First-principles data

At the r2SCAN level, NaGaH4 in I41/a shows a position of the strongest Raman peak between 1500 and 3000 cm⁻¹ of 1852 cm^-1, a scattering efficiency S of the strongest band at Raman shifts from 1500 to 3000 cm⁻¹ of 746.5 10⁻⁹ per cm and steradian, a combined scattering efficiency of all Raman peaks from 1500 to 3000 cm⁻¹ (longitudinal optical phonons omitted) of 1073.0 10⁻⁹ per cm and steradian and a peak area of the strongest Raman mode in the 1500–3000 cm⁻¹ region normalized to the area of the entire spectrum of 48 %.